Computed values

formula, symmetry, system, functional, result
Cs2OsCl2Br4, I4/mmm, -, SevenNet-0 (machine-learned potential), V/N 36 Å³/atom
CsZn₄P₃, P4/mmm, calculated at 300 K, DFT-r2SCAN, κ-weighted median phonon group velocity for transport along the most conductive direction 1.5 km/s; median relaxation time τ of the heat carriers in the direction of maximum thermal conductivity 7.7 ps